Simulation summary

According to r2SCAN, BaIrN (P42/mmc) has a reflectance at 450 nm of 36 %, a reflectance at 550 nm of 41 %, a reflectance at 633 nm of 55 % and a reflectance at 650 nm of 58 %. According to r2SCAN, Nb8C3N2 (C2/m) has a reflectance at 450 nm of 51 %, a reflectance at 550 nm of 52 %, a reflectance at 633 nm of 52 % and a reflectance at 650 nm of 52 %.